Calculated properties

When Pb₂Ru(CN)₆ (space group P3̄) is calculated with derived from perturbation theory for the dielectric response (r2SCAN), the in-plane birefringence Δn is 0.000.